Calculated properties

Au1 Cu1 I4 Rb1 Tl1 (space group #5) by rev-vdW-DF2 => unit cell volume (Z = 2) 621.4 Å³
D022-TiGa3 by r2SCAN+rVV10 => unit cell volume (Z = 2) 122.2 Å³
Cd1 O16 Pb15 (space group #8) by HSE06+D3 => unit cell volume 1177 Å³, number of atoms in the cell 64
Ge1 Ir1 (space group #62) by BEEF-vdW => unit cell volume (Z = 4) 129.6 Å³, volume per atom 16.19 Å³
O9 Ra3 Ru2 (space group #167) by r²SCAN => unit cell volume (hexagonal axes, Z = 6) 1284 Å³
Al4 As1 P1 Sb2 (space group #6) by PET-OMat-S (machine-learned potential) => unit cell volume 206.8 Å³, number of formula units Z 1
beta-PdH by vdW-DF3-opt2 => unit cell volume 69.20 Å³, number of atoms in the cell 8
Mg9 Pt2 Sr1 (space group #141) by r²SCAN => unit cell volume (48 atoms) 1049 Å³